* Mg2PbZnS4 (space group Pm): DD-r2SCANH onset of strong absorption (10 per μm) 3.439 eV, reflectance at 589 nm 17.30 %, refractive index at 589 nm 2.424, extinction coefficient at 589 nm 0.000, refractive index at 193 nm 2.407, extinction coefficient at 193 nm 1.629
* ZrSnSi2O8 (space group I-4), ε_biax = +3% in the (001) plane, all other strains zero: r2SCAN onset of strong absorption (10 per μm) 3.795 eV, reflectance at 589 nm 12.86 %, refractive index at 589 nm 2.118, extinction coefficient at 589 nm 0.000, refractive index at 193 nm 2.407, extinction coefficient at 193 nm 0.567
* GaSc2N3 (space group Imm2): PBEsol onset of strong absorption (10 per μm) 3.353 eV, reflectance at 589 nm 23.09 %, refractive index at 589 nm 2.850, extinction coefficient at 589 nm 0.000, refractive index at 193 nm 1.794, extinction coefficient at 193 nm 2.230
* Cs2Rb4Au6SbAs3 (space group Pm): r2SCAN onset of strong absorption (10 per μm) 2.078 eV, reflectance at 589 nm 36.86 %, refractive index at 589 nm 4.013, extinction coefficient at 589 nm 0.542, refractive index at 193 nm 1.336, extinction coefficient at 193 nm 1.147
* YSbO2F2 (space group P-4m2): DD-r2SCANH onset of strong absorption (10 per μm) 4.734 eV, reflectance at 589 nm 12.71 %, refractive index at 589 nm 2.108, extinction coefficient at 589 nm 0.000, refractive index at 193 nm 1.808, extinction coefficient at 193 nm 0.789
* Ba3PSb (space group Pmmn): r2SCAN onset of strong absorption (10 per μm) 1.807 eV, reflectance at 589 nm 38.61 %, refractive index at 589 nm 3.754, extinction coefficient at 589 nm 1.363, refractive index at 193 nm 1.144, extinction coefficient at 193 nm 1.748
* Hg2Ge2SeO (space group P2_1/m): PBEsol onset of strong absorption (10 per μm) 0.936 eV, reflectance at 589 nm 56.14 %, refractive index at 589 nm 3.494, extinction coefficient at 589 nm 3.416, refractive index at 193 nm 1.216, extinction coefficient at 193 nm 1.659
* Al2SeSBr2 (space group Pm): r2SCAN+D3(BJ) onset of strong absorption (10 per μm) 4.858 eV, reflectance at 589 nm 13.42 %, refractive index at 589 nm 2.156, extinction coefficient at 589 nm 0.000, refractive index at 193 nm 2.415, extinction coefficient at 193 nm 1.673
* CaLa2HfO6 (space group R-3): PBEsol onset of strong absorption (10 per μm) 4.744 eV, reflectance at 589 nm 14.77 %, refractive index at 589 nm 2.249, extinction coefficient at 589 nm 0.000, refractive index at 193 nm 2.517, extinction coefficient at 193 nm 1.222
* ZnYInGeN4 (space group C2): PBEsol onset of strong absorption (10 per μm) 2.728 eV, reflectance at 589 nm 24.72 %, refractive index at 589 nm 2.929, extinction coefficient at 589 nm 0.355, refractive index at 193 nm 1.956, extinction coefficient at 193 nm 1.824
* Sr2AlTaO6 (space group P4/mmm), 33% unlike-species pairs, P4/mmm ordering: DD-RSH-CAM onset of strong absorption (10 per μm) 6.093 eV, reflectance at 589 nm 10.06 %, refractive index at 589 nm 1.929, extinction coefficient at 589 nm 0.000, refractive index at 193 nm 2.377, extinction coefficient at 193 nm 0.265
* LiRbHgTe (space group F-43m): TASK onset of strong absorption (10 per μm) 3.340 eV, reflectance at 589 nm 18.08 %, refractive index at 589 nm 2.480, extinction coefficient at 589 nm 0.000, refractive index at 193 nm 1.411, extinction coefficient at 193 nm 0.059
* Pb2Li2STeF2 (space group P4mm): TASK onset of strong absorption (10 per μm) 3.887 eV, reflectance at 589 nm 17.31 %, refractive index at 589 nm 2.425, extinction coefficient at 589 nm 0.000, refractive index at 193 nm 1.736, extinction coefficient at 193 nm 1.839
* ordered In0.5Ga0.5Cl3 (space group C2): rev-vdW-DF2 onset of strong absorption (10 per μm) 3.939 eV, reflectance at 589 nm 12.38 %, refractive index at 589 nm 2.086, extinction coefficient at 589 nm 0.000, refractive index at 193 nm 2.351, extinction coefficient at 193 nm 0.486
* Mg3SnSi2O8 (space group C2/m): PBEsol onset of strong absorption (10 per μm) 2.645 eV, reflectance at 589 nm 13.17 %, refractive index at 589 nm 2.139, extinction coefficient at 589 nm 0.000, refractive index at 193 nm 1.968, extinction coefficient at 193 nm 0.527
* TeO2H2 (space group P4/mmm), lattice fixed to that of TeO2F2: r2SCAN+D3(BJ) onset of strong absorption (10 per μm) 5.806 eV, reflectance at 589 nm 5.769 %, refractive index at 589 nm 1.632, extinction coefficient at 589 nm 0.000, refractive index at 193 nm 1.775, extinction coefficient at 193 nm 0.201
* ordered Hf0.5Ti0.5GeO4 (space group I-4), ε_biax = +1.6% in the (001) plane, all other strains zero: r2SCAN onset of strong absorption (10 per μm) 3.011 eV, reflectance at 589 nm 17.07 %, refractive index at 589 nm 2.408, extinction coefficient at 589 nm 0.000, refractive index at 193 nm 2.046, extinction coefficient at 193 nm 1.218
* Cs4Cu2PBi (space group Amm2): HSE06 onset of strong absorption (10 per μm) 2.264 eV, reflectance at 589 nm 27.86 %, refractive index at 589 nm 3.226, extinction coefficient at 589 nm 0.168, refractive index at 193 nm 1.069, extinction coefficient at 193 nm 1.155
* MoS2 (space group P-6m2), external pressure of 2 GPa: HSE06 onset of strong absorption (10 per μm) 2.316 eV, reflectance at 589 nm 38.42 %, refractive index at 589 nm 4.259, extinction coefficient at 589 nm 0.088, refractive index at 193 nm 2.193, extinction coefficient at 193 nm 2.781 [measured: MoS2 (hexagonal, P63/mmc) at ambient pressure: refractive index = 4.7 (at 589 nm, single value for anisotropic crystal)]
* Ba2In2O5 (space group P2_1/c): PBEsol onset of strong absorption (10 per μm) 2.993 eV, reflectance at 589 nm 13.59 %, refractive index at 589 nm 2.167, extinction coefficient at 589 nm 0.048, refractive index at 193 nm 1.921, extinction coefficient at 193 nm 0.793
* BeCu2GeS4 (space group I-4): r2SCAN onset of strong absorption (10 per μm) 1.998 eV, reflectance at 589 nm 33.62 %, refractive index at 589 nm 3.549, extinction coefficient at 589 nm 0.833, refractive index at 193 nm 2.324, extinction coefficient at 193 nm 1.245
* Ag2BiScSe4 (space group Amm2): HSE06 onset of strong absorption (10 per μm) 2.283 eV, reflectance at 589 nm 33.44 %, refractive index at 589 nm 3.724, extinction coefficient at 589 nm 0.256, refractive index at 193 nm 1.565, extinction coefficient at 193 nm 1.671